Computed values

| Formula | Space group | Theory | Result |
|---|---|---|---|
| YPdRuO5 | #11 | DFT (r2SCAN) | volume of the unit cell 205.0 Å³; number of atoms in the cell 16; volume per atom 12.81 Å³ |
| LiCu | #123 | MACE-MPA-0 (machine-learned potential) | unit cell volume 26.06 Å³; number of atoms in the cell 2 |